First-principles data

Crystal	Space group	Functional	Static refractive index n(0)	High-frequency dielectric constant	Refractive index at a wavelength of 589 nm	Zero-frequency electronic birefringence Δn(0)	Optical birefringence at 589 nm	Abbe number
Na3H2At	I4/mmm	r2SCAN shifted to the HSE06 gap with spin–orbit coupling	1.88	3.54	1.96	0.003	0.008	15